Computed values

| compound | symmetry | method | result |
|---|---|---|---|
| Ga₅Ni₂Zr | I4/mmm, #139 | DFT-r2SCAN | unit-cell volume (16 atoms) 232.0 Å³ |
| Y3AlO6 | Cmc21 | DFT-r2SCAN | unit-cell volume (Z = 4) 521.6 Å³ |
| Au₂InAs₂P | P3m1, #156 | DFT-PBEsol | unit-cell volume (Z = 2) 286.9 Å³ |
| Pd3AgCu2 | P4/mmm | DFT (LDA) | unit-cell volume (Z = 1) 80.78 Å³ |